compound  space group  case  method  result
Fe2Pd5Au2  C2/m  -  r²SCAN with spin–orbit coupling  total spin magnetisation (μ₀M_spin) 0.70 T
Ni(BF4)F  C2/c, No. 15  -  r²SCAN+U  electron effective mass along the b axis 41 m_e; electron effective mass along [100] 43 m_e
strontium lead platinum oxide SrPb2PtO6  P21/c, No. 14  -  r2SCAN  DOS at EF with SOC 0.18 per eV per atom
copper beryllium gallium selenide CuBeGaSe3  Cm, No. 8  at 600 K  r2SCAN  phonon frequency at 50% of cumulative κ_lat (grain size 100 nm) 55 cm^-1; phonon frequency at 90% of cumulative κ_lat (grain size 100 nm) 125 cm^-1
Ag2Mg2TeO6  C2/m, No. 12  -  r2SCAN  energy above the ground-state hull 17 meV atom⁻¹; atomisation energy per atom 4.18 eV per atom; theoretical density 5.34 g cm⁻³; formation enthalpy with spin-orbit coupling -1.581 eV per atom
CaZrCo4P4  P4/mmm  -  r2SCAN  real part of the dielectric function at 633 nm 2.2; imaginary part of the relative permittivity at 633 nm 17
Pt3V2S8  Pbam  -  r²SCAN shifted to the HSE06 gap  zero-frequency electronic refractive index 3.79; electronic dielectric constant 14.4; refractive index n (λ = 589 nm) 3.85; birefringence in the long-wavelength limit 0.325; birefringence (λ = 589 nm) 0.404; photon energy at which the direct absorption coefficient reaches 1 μm⁻¹ 1.02 eV
C9H7P3  P-1  +2% biaxial strain in the (001) plane  DD-RSH-CAM  calculated smallest direct gap 2.799 eV
thallium copper hafnium selenide Tl2Cu2Hf3Se8  C2/m, No. 12  (100) facet, top layer Se, then Tl, from the bulk band edges  HSE06  surface ionisation energy 5.74 eV
ruthenium tantalum sulfide RuTa3S6  P6322, No. 182  -  r2SCAN  modulus of rigidity (G) 89.5 GPa; Young's modulus (Y) 215 GPa; Poisson's coefficient ν 0.20; theoretical density 8.10 g cm⁻³; bulk modulus B 120 GPa; A^U 0.04
Cd(H2PO4)2·2H2O  P21/c  -  r²SCAN+rVV10  phonon cutoff frequency 3394 cm^-1; highest LO phonon frequency at Γ 3394 cm^-1; mean vibrational frequency 921 cm^-1; first-moment Debye temperature 1767 K; width of the widest forbidden frequency range between phonon bands 1004 cm^-1; zero-point energy 171.3 meV atom⁻¹
MgZn2S3  Imm2  -  PBEsol  lowest Γ-point phonon frequency excluding acoustic modes (imaginary reported as negative) 84.94 cm^-1; average κL at 300 K 16.51 W/(m K); isotropic average of the lattice thermal conductivity tensor at 300 K in the absence of isotopic disorder 17.07 W/(m K)
Ca8P5Se  I-4, No. 82  -  r2SCAN  11 component of the elastic stiffness tensor in Voigt notation 107 GPa; 12 component of the elastic stiffness tensor in Voigt notation 25.4 GPa; 13 component of the elastic stiffness tensor in Voigt notation 24.2 GPa; 33 component of the elastic stiffness tensor in Voigt notation 107 GPa; 44 component of the elastic stiffness tensor in Voigt notation 25.0 GPa; 66 component of the elastic stiffness tensor in Voigt notation 25.0 GPa
PtCu2Au5 intermetallic  Pbam, No. 55  -  r2SCAN  cell volume per atom 15.8 Å^3/atom
MgAu3Al2 intermetallic  P4/mmm, No. 123  -  r2SCAN  bulk modulus B0 118 GPa
Ti2Bi intermetallic  I4/mmm, No. 139  (101) facet, top layer half a layer of Ti, then Bi  r2SCAN  direction-averaged surface stress (tensile positive) 0.5 N/m